Q: What does r²SCAN give for antimony-121 Mössbauer spectra of LiS4SbZr (Imma, #74)?
A: The Sb Mössbauer shift δ (w.r.t. InSb) is -8.15 mm/s, the quadrupole coupling eQV_zz at the Sb site is -1.46 mm/s, the zz component of the Sb electric-field-gradient tensor in its principal axis system is 3.33 ×10²¹ V/m² and the electric field gradient asymmetry η at the antimony nucleus is 0.95.

Q: What does r²SCAN give for antimony-121 Mössbauer spectra of Fr3LaO6Sb2 (P-3m1, #164)?
A: The Sb Mössbauer shift δ (w.r.t. InSb) is 0.46 mm/s, the quadrupole coupling eQV_zz at the Sb site is 12.53 mm/s, the zz component of the Sb electric-field-gradient tensor in its principal axis system is -28.6 ×10²¹ V/m² and the electric field gradient asymmetry η at the antimony nucleus is 0.00.

Q: What does r²SCAN give for antimony-121 Mössbauer spectra of LaRhSb (lanthanum rhodium antimonide) (Pnma, #62)?
A: The Sb Mössbauer shift δ (w.r.t. InSb) is 1.66 mm/s, the quadrupole coupling eQV_zz at the Sb site is -2.81 mm/s, the zz component of the Sb electric-field-gradient tensor in its principal axis system is 6.42 ×10²¹ V/m² and the electric field gradient asymmetry η at the antimony nucleus is 0.16.

Task: estimate the r2SCAN+rVV10 result for antimony-121 Mössbauer spectra of La3Rb4S8Sb (R-3m, #166).
Answer: Sb Mössbauer shift δ (w.r.t. InSb) -8.65 mm/s, quadrupole coupling eQV_zz at the Sb site 1.15 mm/s, zz component of the Sb electric-field-gradient tensor in its principal axis system -2.62 ×10²¹ V/m² and electric field gradient asymmetry η at the antimony nucleus 0.00

Q: What does r²SCAN give for antimony-121 Mössbauer spectra of NSb2Ti4 (Pbam, #55)?
A: The Sb Mössbauer shift δ (w.r.t. InSb) is 1.39 mm/s, the quadrupole coupling eQV_zz at the Sb site is 5.05 mm/s, the zz component of the Sb electric-field-gradient tensor in its principal axis system is -11.5 ×10²¹ V/m² and the electric field gradient asymmetry η at the antimony nucleus is 0.83.

Task: estimate the r2SCAN+rVV10 result for antimony-121 Mössbauer spectra of BiS3Sb (C2/m, #12).
Answer: Sb Mössbauer shift δ (w.r.t. InSb) -4.92 mm/s, quadrupole coupling eQV_zz at the Sb site 6.39 mm/s, zz component of the Sb electric-field-gradient tensor in its principal axis system -14.6 ×10²¹ V/m² and electric field gradient asymmetry η at the antimony nucleus 0.16

Q: What does r²SCAN give for antimony-121 Mössbauer spectra of BaBiO6SbSr (R3, #146)?
A: The Sb Mössbauer shift δ (w.r.t. InSb) is 7.54 mm/s, the quadrupole coupling eQV_zz at the Sb site is 0.16 mm/s, the zz component of the Sb electric-field-gradient tensor in its principal axis system is -0.36 ×10²¹ V/m² and the electric field gradient asymmetry η at the antimony nucleus is 0.00.

Q: What does r²SCAN give for the 121Sb Mössbauer spectrum of Sr2Pt4Ge3Sb (P-4m2)?
A: The Sb Mössbauer shift δ (w.r.t. InSb) is 0.86 mm/s, the quadrupole coupling eQV_zz at the Sb site is 6.84 mm/s, the zz component of the Sb electric-field-gradient tensor in its principal axis system is -15.6 ×10²¹ V/m² and the electric field gradient asymmetry η at the antimony nucleus is 0.00.